First-principles data

1. Ba5Mg3 in P4/mmm: r2SCAN cell volume V 390.0 Å³, number of formula units Z 1
2. AgInW2O8 in P2/c: r2SCAN volume of the conventional unit cell 302.4 Å³, number of atoms in the cell 24